Calculated properties

compound	symmetry	method	calculated energy band gap [eV]
LaGdN2	R-3m	HSE	0.91